{"compound": "CrSbO4", "space_group": "I41md", "method": "Boltzmann equation in r2SCAN+U", "remark": "without scattering by spins", "maximum-to-minimum directional phonon thermal conductivity ratio at 300 K from r²SCAN+U": 1.26, "lattice thermal conductivity along the least conductive direction at 300 K (r2SCAN+U) [W m-1 K-1]": 36.57, "Tr(κph)/3 at 300 K from the phonon Boltzmann equation at the r2SCAN+U level [W m-1 K-1]": 39.79}